Computed values

Crystal; Space group; Theory; Result
Pt2GeSi2; P63/mmc; LDA; "volume of the unit cell 160.3 Å³; number of atoms in the cell 10"
TaMoReSe6; Cm; SevenNet-0+D3(BJ) (machine-learned potential); "unit cell volume 367.2 Å³; number of atoms in the cell 18; volume per atom 20.40 Å³"
Cs2K5GaAs2; C2/m, No. 12; r²SCAN; "unit cell volume 2304 Å³; number of formula units Z 4"
C14H14B2N2O12Pt; P-1, No. 2; rVV10; "cell volume V (Z = 1) 442.6 Å³; volume per atom 9.836 Å³"
Co3NiFe4; Im-3m; EAM (force field); "unit cell volume 182.5 Å³; number of atoms in the cell 16"
YCuO3; R-3c, No. 167; PBEsol+U; "unit cell volume (hexagonal axes, 30 atoms) 315.4 Å³; volume per atom 10.51 Å³"
Rb2KUSe4; P2/m, No. 10; r2SCAN+rVV10; "cell volume V 265.4 Å³; number of atoms in the cell 8"
RbCaAs; P4/nmm, No. 129; optPBE-vdW; "unit cell volume 212.1 Å³; number of atoms in the cell 6"